Computed values

crystal	symmetry	case	functional	remark	result
AcOCl	P4/nmm	hole-type charge carriers	HSE06 + SOC	-	Seebeck coefficient α for a doping density of 1e+18/cm³ at 300 K 779 μV/K; Seebeck coefficient α for a doping density of 1e+19/cm³ at 300 K 581 μV/K; Seebeck coefficient α for a doping density of 1e+20/cm³ at 300 K 388 μV/K; Seebeck coefficient α for a doping density of 1e+21/cm³ at 300 K 206 μV/K
Mo$_2$HfO$_8$	P-3m1	negative charge carriers (e⁻)	r2SCAN + SOC	-	Seebeck coefficient α for a doping density of 1e+18/cm³ at 300 K -549 μV/K; Seebeck coefficient α for a doping density of 1e+19/cm³ at 300 K -353 μV/K; Seebeck coefficient α for a doping density of 1e+20/cm³ at 300 K -176 μV/K; Seebeck coefficient α for a doping density of 1e+21/cm³ at 300 K -65 μV/K
ZrYF$_7$	P2$_1$	negative charge carriers (e⁻)	r2SCAN + SOC	-	Seebeck coefficient α for a doping density of 1e+18/cm³ at 300 K -681 μV/K; Seebeck coefficient α for a doping density of 1e+19/cm³ at 300 K -483 μV/K; Seebeck coefficient α for a doping density of 1e+20/cm³ at 300 K -288 μV/K; Seebeck coefficient α for a doping density of 1e+21/cm³ at 300 K -110 μV/K
Mg2NF	I41/amd	electrons	r2SCAN + SOC	-	Seebeck coefficient α for a doping density of 1e+18/cm³ at 300 K -343 μV/K; Seebeck coefficient α for a doping density of 1e+19/cm³ at 300 K -160 μV/K; Seebeck coefficient α for a doping density of 1e+20/cm³ at 300 K -45 μV/K
pyrite-type MgF$_2$	-	negative charge carriers (e⁻)	r2SCAN + SOC	-	Seebeck coefficient α for a doping density of 1e+18/cm³ at 300 K -408 μV/K; Seebeck coefficient α for a doping density of 1e+19/cm³ at 300 K -217 μV/K; Seebeck coefficient α for a doping density of 1e+20/cm³ at 300 K -70 μV/K
Sn(SO3)2	P21/c	holes	r2SCAN + SOC	-	Seebeck coefficient α for a doping density of 1e+18/cm³ at 300 K 614 μV/K; Seebeck coefficient α for a doping density of 1e+19/cm³ at 300 K 417 μV/K; Seebeck coefficient α for a doping density of 1e+20/cm³ at 300 K 225 μV/K; Seebeck coefficient α for a doping density of 1e+21/cm³ at 300 K 70 μV/K
PdF$_4$	Fdd2	negative charge carriers (e⁻)	HSE06 + SOC	The electrons are so heavy that they may hop rather than move in bands, which the calculation assumes	Seebeck coefficient α for a doping density of 1e+18/cm³ at 300 K -809 μV/K; Seebeck coefficient α for a doping density of 1e+19/cm³ at 300 K -611 μV/K; Seebeck coefficient α for a doping density of 1e+20/cm³ at 300 K -412 μV/K; Seebeck coefficient α for a doping density of 1e+21/cm³ at 300 K -213 μV/K
SnHgCu$_2$SeS$_3$	Cm	hole-type charge carriers	r2SCAN + SOC	The undoped crystal's own electrons and holes change the coefficient by 10 μV/K or more up to 10¹⁹ per cm³ at 300 K, up to 10²⁰ at 600 K and up to 10²⁰ at 900 K, and the second set's often at heavier doping and lower temperature too. Those values, of which some even have their sign reversed, hang on the gap, and on giving electrons and holes the same relaxation time. r2SCAN usually makes a gap too narrow. HSE06 gives these bands a gap of 0.62 eV	Seebeck coefficient α for a doping density of 1e+18/cm³ at 300 K -50 μV/K; Seebeck coefficient α for a doping density of 1e+19/cm³ at 300 K 172 μV/K; Seebeck coefficient α for a doping density of 1e+20/cm³ at 300 K 200 μV/K; Seebeck coefficient α for a doping density of 1e+21/cm³ at 300 K 68 μV/K
chalcopyrite CdGeAs$_2$	I-42d	negative charge carriers (e⁻)	r2SCAN + SOC	The undoped crystal's own electrons and holes change the coefficient by 10 μV/K or more up to 10¹⁸ per cm³ at 600 K and up to 10¹⁸ at 900 K, and the second set's often at heavier doping and lower temperature too. Those values hang on the gap, and on giving electrons and holes the same relaxation time. r2SCAN usually makes a gap too narrow. HSE06 gives these bands a gap of 0.52 eV	Seebeck coefficient α for a doping density of 1e+18/cm³ at 300 K -84 μV/K; Seebeck coefficient α for a doping density of 1e+19/cm³ at 300 K -33 μV/K
Bi$_2$BaSe$_4$	Cmcm	hole-type charge carriers	HSE06 + SOC	-	Seebeck coefficient α for a doping density of 1e+18/cm³ at 300 K 513 μV/K; Seebeck coefficient α for a doping density of 1e+19/cm³ at 300 K 330 μV/K; Seebeck coefficient α for a doping density of 1e+20/cm³ at 300 K 189 μV/K; Seebeck coefficient α for a doping density of 1e+21/cm³ at 300 K 60 μV/K
AlCu$_4$	P2$_1$3	negative charge carriers (e⁻)	HSE06 + SOC	-	Seebeck coefficient α for a doping density of 1e+18/cm³ at 300 K 1 μV/K; Seebeck coefficient α for a doping density of 1e+19/cm³ at 300 K 1 μV/K; Seebeck coefficient α for a doping density of 1e+20/cm³ at 300 K 1 μV/K; Seebeck coefficient α for a doping density of 1e+21/cm³ at 300 K 1 μV/K
MoGaO$_4$F	P4/nmm	negative charge carriers (e⁻)	HSE06 + SOC	-	Seebeck coefficient α for a doping density of 1e+18/cm³ at 300 K -629 μV/K; Seebeck coefficient α for a doping density of 1e+19/cm³ at 300 K -431 μV/K; Seebeck coefficient α for a doping density of 1e+20/cm³ at 300 K -238 μV/K; Seebeck coefficient α for a doping density of 1e+21/cm³ at 300 K -76 μV/K